Simulation summary

Calculations on the Fe1 V3(100) surface (No. 223) (outermost layer V2Fe, subsurface V) with r²SCAN yield a work function of 4.61 eV.
With GAM, we obtain for the point defect V_{Au}^{0} in Ag2 Au1 In1 (No. 123) (32-atom supercell, elemental reference states) (remark: doubtful: it includes the strain energy of another functional's geometry) a formation energy of 0.84 eV.
Calculations on Ga1 Pt6 Zn8 (No. 148) with r²SCAN yield a permittivity at 633 nm (ε1) of -8.3 and a permittivity at 633 nm (ε2) of 9.3.
Calculations on La3 Rh1 S7 Zn1 (No. 173) with r²SCAN yield a formation energy of -1.82 eV/atom.
Calculations on Ge1 Hf1 Ru1 (No. 189) with r²SCAN yield a reflectance (450 nm) of 49 %, a reflectance (550 nm) of 50 %, a reflectance (633 nm) of 49 % and a reflectance (650 nm) of 48 %.
Calculations on Al2 O5 Si1 (No. 58) with PBEsol yield an electron effective mass of 0.44 m_e.
With r²SCAN+SOC, we obtain for Al5 Fe1 Pd1 Sr1 (No. 44) a spin magnetisation of 0.18 T.
Calculations on Ba2Mg2SeS3 (Pmm2) (+1% uniaxial strain along [001]) with r²SCAN (remark: without LO-TO splitting) yield a highest zone-center phonon of 337 cm-1.
With r²SCAN, we obtain for Al1 La2 O6 Sc1 (No. 14) a quadrupole coupling size (Sc) of 3.23 MHz, a highest NQR line (Sc) of 0.682 MHz, a field gradient Vzz (Al) of -0.23 ×10²¹ V/m², a field gradient's asymmetry (Al) of 0.57, a quadrupole coupling size (Al) of 0.816 MHz and a highest NQR line (Al) of 0.232 MHz.
Calculations on Ba3 O6 Rh1 Sc1 (No. 167) (300 K) with r²SCAN yield a median free path (heat carriers) of 30 nm, a median speed (heat carriers) of 2.7 km/s and a median lifetime (heat carriers) of 11 ps.
With HSE06+D3, we obtain for As2 Ca1 Sn1 (No. 122) a magnetic moment of 0.00 μB/atom.
With r²SCAN, we obtain for Al3 Hf6 Sc2 Y1 (No. 123) a magnetic moment of 0.00 μB/atom.
With r²SCAN+U, we obtain for Fe1 La2 O7 Sb1 (No. 74) an electron mass (along c) of 1.8 m_e, an electron mass (along a) of 2.1 m_e and an electron mass (along b) of 2.4 m_e.
With PBE0, we obtain for the Ge_{Si}–Sn_{Si} center in alpha-quartz SiO2 a binding energy (positive if they attract) (Ge_Si(0) + Sn_Si(0) → Ge_Si–Sn_Si(0)) of -0.02 eV and a binding energy (positive if they attract) (Ge_Si(0) + Sn_Si(-1) → Ge_Si–Sn_Si(-1)) of 0.12 eV.
With r²SCAN shifted to the HSE06 gap+SOC, we obtain for Br6 In1 Li1 Pb2 (No. 146) a refractive index at long wavelengths of 2.22, an electronic permittivity of 4.95, a refractive index at 589 nm of 2.43, a birefringence at long wavelengths of 0.009, a birefringence at 589 nm of 0.007 and an onset of direct absorption at 1 per μm of 2.35 eV.
With r²SCAN, we obtain for the As1 O4 Sc1(011) surface (No. 63) (outermost layer 4 O, subsurface As) a tensile surface stress averaged over directions of 0.5 N/m.
With r²SCAN, we obtain for SmPtGe (Pnma) (remark: 4f levels left out) a calculated band gap with spin-orbit coupling of 0.00 eV.
With r²SCAN, we obtain for Co1 Rh2 (No. 8) a magnetic moment of 1.10 μB/atom.
With r²SCAN, we obtain for ZrW2Mn9 (R-3m) a calculated band gap with spin-orbit coupling of 0.00 eV.
Calculations on Ti2CdC MAX phase with r²SCAN yield a density of 6.13 g/cm³, an energy above competing phases of 14 meV/atom, a cohesive energy of 5.14 eV/atom and a states at Fermi level of 0.46 per eV per atom.
Calculations on thortveitite-type Cd2V2O7 (300 K) with r²SCAN yield a frequency below which heat is carried in 100 nm grains (50%) of 61 cm-1 and a frequency below which heat is carried in 100 nm grains (90%) of 302 cm-1.
Calculations on Ga2 Rh1 Y5 (No. 55) with r²SCAN yield a states at the Fermi level per eV per atom of its element (Y 4d) of 0.66, a states at the Fermi level per eV per atom of its element (Rh 4d) of 0.17, a states at the Fermi level per eV per atom of its element (Ga 4s) of 0.014 and a states at the Fermi level per eV per atom of its element (Ga 4p) of 0.62.
Calculations on the point defect H_{i} in ordered In0.5Al0.5N (No. 26) (growth conditions most conducive to defect formation) with r²SCAN with HSE06 band edges yield a formation energy with Fermi level at valence band top (charge +1) of -0.38 eV, a formation energy with Fermi level at valence band top (charge 0) of 2.10 eV and a formation energy with Fermi level at valence band top (charge -1) of 4.77 eV.
With r²SCAN, we obtain for Al4 Ca1 Fe1 (No. 51) a calculated band gap of 0.00 eV.